Simulation summary

With r2SCAN, we obtain for Ti6AlGe [Amm2] a unit cell volume (Z = 2) of 267.7 Å³ and a volume per atom of 16.73 Å³.

Calculations on Er2CdS4 [Fd-3m] with rev-vdW-DF2 yield a unit cell volume (Z = 8) of 1380 Å³.

Calculations on Sc3GaN4 [R-3m] with MACE-MPA-0+D3(BJ) (machine-learned potential) yield a unit cell volume (hexagonal axes) of 257.4 Å³, a number of formula units Z of 3 and a volume per atom of 10.73 Å³.

With SevenNet-0 (machine-learned potential), we obtain for RbO [Cmce] a unit cell volume (16 atoms) of 370.7 Å³.

With r2SCAN, we obtain for orthorhombic perovskite potassium calcium fluoride a unit cell volume of 330.8 Å³, a number of atoms in the cell of 20 and a volume per atom of 16.54 Å³.

Calculations on Li2MgGeO4 (lithium magnesium germanate) [P2_1/c] with r2SCAN yield a unit cell volume (32 atoms) of 355.2 Å³.

Calculations on Mg4SnTe2Se3 [Cm] with PET-OMat-S (machine-learned potential) yield a unit cell volume of 626.4 Å³, a number of atoms in the cell of 20 and a volume per atom of 31.32 Å³.

With r2SCAN, we obtain for LiScC [F-43m] a unit cell volume (Z = 4) of 149.5 Å³.

With PBEsol, we obtain for Mg2ZnCdS3Se [P4/mmm] a unit cell volume of 147.7 Å³ and a number of formula units Z of 1.

With r2SCAN, we obtain for V2Ag3Zn [P4/mmm] (remark: not the ground state; doubtful) a unit cell volume of 91.66 Å³ and a number of atoms in the cell of 6.

Calculations on YC2 [I4/mmm] with MACE-MPA-0 (machine-learned potential) yield a unit cell volume (Z = 2) of 69.83 Å³.

With HSE06, we obtain for IrIn6 [P4/mmm] a unit cell volume of 168.3 Å³ and a number of atoms in the cell of 7.